First-principles data

[DFT (PBEsol)] MgErNi₄ (F4̄3m, cubic): cell volume V = 325.9 Å³, number of atoms in the cell = 24, volume per atom = 13.58 Å³
[DFT (r2SCAN)] double perovskite Sr₂ZnMoO₆ (I4/m, tetragonal): cell volume V = 248.2 Å³, number of formula units Z = 2
[DFT (r2SCAN)] PtCoCu2 (I-4m2): cell volume V (8 atoms) = 100.1 Å³
[hybrid DFT (HSE06)] Cu₃Au₃Sn₄Si₆P₁₂ (R3m, rhombohedral): cell volume V (hexagonal axes, 84 atoms) = 1593 Å³, volume per atom = 18.96 Å³
[DFT (r2SCAN)] KC2N3 (P21/c): cell volume V = 1092 Å³, number of formula units Z = 12
[MACE-MPA-0 (machine-learned potential)] ordered Sc₃Hf₀.₅Zr₀.₅O (Cm, monoclinic): cell volume V (20 atoms) = 381.7 Å³
[DFT (PBEsol)] Ti₂WSi₆ (C222, orthorhombic): cell volume V (Z = 2) = 244.4 Å³
[MACE-MPA-0+D3(BJ) (machine-learned potential)] MgCd2ZnS4 (Cm): cell volume V = 367.7 Å³, number of formula units Z = 2
[SevenNet-0 (machine-learned potential)] Ta₂WIr (Fm3̄m, cubic): cell volume V (16 atoms) = 268.0 Å³
[DFT (PBE)] BaCu2As2 (I4/mmm): cell volume V = 210.2 Å³, number of formula units Z = 2
[DFT (r2SCAN)] VFeC (P4/nmm, tetragonal): cell volume V (Z = 2) = 61.08 Å³
[DFT (r2SCAN)] RbLiMg(BH₄)₄ (Aea2, orthorhombic): cell volume V (92 atoms) = 939.3 Å³
[rVV10] InS₂ (C2/m, monoclinic): cell volume V (12 atoms) = 282.1 Å³
[BLYP] Sc₅Si₃ (P6₃/mcm, hexagonal): cell volume V (Z = 2) = 325.4 Å³
[DFT (PBEsol)] KF (Fm3̄m, cubic): cell volume V = 147.6 Å³, number of formula units Z = 4
[r2SCAN+U+rVV10] CoSnF₄ (P2₁, monoclinic): cell volume V (72 atoms) = 1025 Å³